{"formula": "NaHoS2", "sg": "R-3m", "xc": "r2SCAN", "heat capacity C_v at 50 K [J/(mol K)]": 24.4, "heat capacity C_v at 100 K [J/(mol K)]": 58.8, "heat capacity C_v at 200 K [J/(mol K)]": 85.6, "heat capacity C_v at 298 K [J/(mol K)]": 92.8, "heat capacity C_v at 600 K [J/(mol K)]": 98.0, "heat capacity C_v at 1000 K [J/(mol K)]": 99.2}
{"formula": "3R-NbS2", "sg": "R3m", "xc": "r2SCAN+rVV10", "heat capacity C_v at 50 K [J/(mol K)]": 9.9, "heat capacity C_v at 100 K [J/(mol K)]": 30.6, "heat capacity C_v at 200 K [J/(mol K)]": 56.4, "heat capacity C_v at 298 K [J/(mol K)]": 65.4, "heat capacity C_v at 600 K [J/(mol K)]": 72.3, "heat capacity C_v at 1000 K [J/(mol K)]": 73.8}
{"formula": "BaAl2Si2O8", "sg": "P21/c", "xc": "r2SCAN", "heat capacity C_v at 50 K [J/(mol K)]": 35, "heat capacity C_v at 100 K [J/(mol K)]": 84, "heat capacity C_v at 200 K [J/(mol K)]": 159, "heat capacity C_v at 298 K [J/(mol K)]": 209, "heat capacity C_v at 600 K [J/(mol K)]": 281, "heat capacity C_v at 1000 K [J/(mol K)]": 307}
{"formula": "Sc2Se3", "sg": "R-3m", "xc": "r2SCAN+rVV10", "heat capacity C_v at 50 K [J/(mol K)]": 36.5, "heat capacity C_v at 100 K [J/(mol K)]": 79.0, "heat capacity C_v at 200 K [J/(mol K)]": 109.0, "heat capacity C_v at 298 K [J/(mol K)]": 117.0, "heat capacity C_v at 600 K [J/(mol K)]": 123.0, "heat capacity C_v at 1000 K [J/(mol K)]": 124.0}
{"formula": "Y3VO6", "sg": "Cmc21", "xc": "r2SCAN+U", "heat capacity C_v at 50 K [J/(mol K)]": 25, "heat capacity C_v at 100 K [J/(mol K)]": 80, "heat capacity C_v at 200 K [J/(mol K)]": 160, "heat capacity C_v at 298 K [J/(mol K)]": 199, "heat capacity C_v at 600 K [J/(mol K)]": 235, "heat capacity C_v at 1000 K [J/(mol K)]": 244}
{"formula": "BaSr2Ca2F10", "sg": "I4/mmm", "xc": "r2SCAN", "heat capacity C_v at 50 K [J/(mol K)]": 58, "heat capacity C_v at 100 K [J/(mol K)]": 180, "heat capacity C_v at 200 K [J/(mol K)]": 300, "heat capacity C_v at 298 K [J/(mol K)]": 338, "heat capacity C_v at 600 K [J/(mol K)]": 364, "heat capacity C_v at 1000 K [J/(mol K)]": 370}
{"formula": "Na5Hf2F13", "sg": "C2/m", "xc": "r2SCAN", "heat capacity C_v at 50 K [J/(mol K)]": 88, "heat capacity C_v at 100 K [J/(mol K)]": 220, "heat capacity C_v at 200 K [J/(mol K)]": 370, "heat capacity C_v at 298 K [J/(mol K)]": 430, "heat capacity C_v at 600 K [J/(mol K)]": 480, "heat capacity C_v at 1000 K [J/(mol K)]": 492}
{"formula": "ordered BaTe0.75Se0.25", "sg": "Pmmm", "xc": "r2SCAN+rVV10", "heat capacity C_v at 50 K [J/(mol K)]": 31.0, "heat capacity C_v at 100 K [J/(mol K)]": 43.8, "heat capacity C_v at 200 K [J/(mol K)]": 48.2, "heat capacity C_v at 298 K [J/(mol K)]": 49.2, "heat capacity C_v at 600 K [J/(mol K)]": 49.6, "heat capacity C_v at 1000 K [J/(mol K)]": 49.8}
{"formula": "RbO3", "sg": "P21/c", "xc": "r2SCAN", "heat capacity C_v at 50 K [J/(mol K)]": 37.2, "heat capacity C_v at 100 K [J/(mol K)]": 60.4, "heat capacity C_v at 200 K [J/(mol K)]": 73.2, "heat capacity C_v at 298 K [J/(mol K)]": 80.4, "heat capacity C_v at 600 K [J/(mol K)]": 92.0, "heat capacity C_v at 1000 K [J/(mol K)]": 96.4}
{"formula": "SrMn2Sb2", "sg": "P-3m1", "xc": "r2SCAN+rVV10", "heat capacity C_v at 50 K [J/(mol K)]": 51.5, "heat capacity C_v at 100 K [J/(mol K)]": 93.5, "heat capacity C_v at 200 K [J/(mol K)]": 115.5, "heat capacity C_v at 298 K [J/(mol K)]": 120.5, "heat capacity C_v at 600 K [J/(mol K)]": 123.5, "heat capacity C_v at 1000 K [J/(mol K)]": 124.5}
{"formula": "TbAgTe2", "sg": "P-421m", "xc": "r2SCAN+rVV10", "heat capacity C_v at 50 K [J/(mol K)]": 58.0, "heat capacity C_v at 100 K [J/(mol K)]": 84.8, "heat capacity C_v at 200 K [J/(mol K)]": 95.6, "heat capacity C_v at 298 K [J/(mol K)]": 98.0, "heat capacity C_v at 600 K [J/(mol K)]": 99.2, "heat capacity C_v at 1000 K [J/(mol K)]": 99.6}
{"formula": "Zn4O3S", "sg": "I-42m", "xc": "r2SCAN", "heat capacity C_v at 50 K [J/(mol K)]": 35.2, "heat capacity C_v at 100 K [J/(mol K)]": 80.0, "heat capacity C_v at 200 K [J/(mol K)]": 138.4, "heat capacity C_v at 298 K [J/(mol K)]": 166.4, "heat capacity C_v at 600 K [J/(mol K)]": 189.6, "heat capacity C_v at 1000 K [J/(mol K)]": 196.0}